Computed values

Ni18Ge7Si2 (space group P-6m2) | r2SCAN | net magnetic moment: 0.00 μB per formula unit
NiB2O4 (space group C2) | r2SCAN+U | net magnetic moment: 0.00 μB per formula unit